α-HgI2, conduction electrons; HSE06 + spin-orbit coupling; largest ratio of power factor to scattering time at 300 K: 1.8 ×10¹⁰ W/(m K² s); largest ratio of power factor to scattering time at 600 K: 5.9 ×10¹⁰ W/(m K² s); largest ratio of power factor to scattering time at 900 K: 13 ×10¹⁰ W/(m K² s)
tetragonal Ag3InAl2Se6 (I-4, tetragonal), valence-band holes; HSE06 + spin-orbit coupling; maximum PF/τ at 300 K with a Seebeck coefficient of at least 100 μV/K in magnitude: 6.7 ×10¹⁰ W/(m K² s)
tetragonal Ba2SrMoO6 (I4/m, tetragonal), valence-band holes; HSE06 + spin-orbit coupling; largest ratio of power factor to scattering time at 300 K: 23 ×10¹⁰ W/(m K² s); largest ratio of power factor to scattering time at 600 K: 25 ×10¹⁰ W/(m K² s); largest ratio of power factor to scattering time at 900 K: 28 ×10¹⁰ W/(m K² s)
orthorhombic CsMnO4 (Pnma, orthorhombic), valence-band holes; HSE06 + spin-orbit coupling (remark: The holes are so heavy that they may hop rather than move in bands, which the calculation assumes); largest ratio of power factor to scattering time at 300 K: 8.4 ×10¹⁰ W/(m K² s); largest ratio of power factor to scattering time at 600 K: 9.5 ×10¹⁰ W/(m K² s)
Gd2S3-type Y2O3, valence-band holes; r²SCAN + spin-orbit coupling; largest ratio of power factor to scattering time at 300 K: 27 ×10¹⁰ W/(m K² s); largest ratio of power factor to scattering time at 600 K: 34 ×10¹⁰ W/(m K² s); largest ratio of power factor to scattering time at 900 K: 36 ×10¹⁰ W/(m K² s)
ReTe2 (P-1), electrons; HSE06 + spin-orbit coupling; largest ratio of power factor to scattering time at 300 K: 10 ×10¹⁰ W/(m K² s); largest ratio of power factor to scattering time at 600 K: 20 ×10¹⁰ W/(m K² s); largest ratio of power factor to scattering time at 900 K: 25 ×10¹⁰ W/(m K² s)
double perovskite NaBa2IO6, conduction electrons; HSE06 + spin-orbit coupling; largest ratio of power factor to scattering time at 300 K: 2.9 ×10¹⁰ W/(m K² s); largest ratio of power factor to scattering time at 600 K: 7.8 ×10¹⁰ W/(m K² s); largest ratio of power factor to scattering time at 900 K: 14 ×10¹⁰ W/(m K² s)
monoclinic BaAu2GeSe2S2 (C2, monoclinic), conduction electrons; r²SCAN + spin-orbit coupling (remark: The undoped crystal's own electrons and holes change the coefficient by 10 μV/K or more up to 10¹⁸ per cm³ at 900 K, and the second set's often at heavier doping and lower temperature too. Those values hang on the gap, and on giving electrons and holes the same relaxation time. r2SCAN usually makes a gap too narrow. HSE06 gives these bands a gap of 1.38 eV); maximum PF/τ at 300 K with a Seebeck coefficient of at least 100 μV/K in magnitude: 5.3 ×10¹⁰ W/(m K² s)
trigonal AgZnAlF6 (P-31c, trigonal), conduction electrons; HSE06 + spin-orbit coupling; largest ratio of power factor to scattering time at 300 K: 3.0 ×10¹⁰ W/(m K² s); largest ratio of power factor to scattering time at 900 K: 17 ×10¹⁰ W/(m K² s)
orthorhombic CsBePO4 (Pnma, orthorhombic), conduction electrons; HSE06 + spin-orbit coupling; largest ratio of power factor to scattering time at 300 K: 2.8 ×10¹⁰ W/(m K² s); largest ratio of power factor to scattering time at 600 K: 7.9 ×10¹⁰ W/(m K² s); largest ratio of power factor to scattering time at 900 K: 14 ×10¹⁰ W/(m K² s)
cubic ordered Ga0.25Al0.75N (P-43m, cubic), valence-band holes; HSE06 + spin-orbit coupling; largest ratio of power factor to scattering time at 300 K: 43 ×10¹⁰ W/(m K² s); largest ratio of power factor to scattering time at 600 K: 93 ×10¹⁰ W/(m K² s); largest ratio of power factor to scattering time at 900 K: 130 ×10¹⁰ W/(m K² s)
monoclinic Ag4P2S7 (C2/c, monoclinic), conduction electrons; HSE06 + spin-orbit coupling; largest ratio of power factor to scattering time at 300 K: 7.4 ×10¹⁰ W/(m K² s); largest ratio of power factor to scattering time at 600 K: 16 ×10¹⁰ W/(m K² s)